Simulation summary

| compound | symmetry | functional | conventional cell volume (hexagonal axes, 24 atoms) [Å³] |
|---|---|---|---|
| ordered Mg0.25Cd0.75S0.25Se0.75 | R3m, no. 160 | r²SCAN | 655.4 |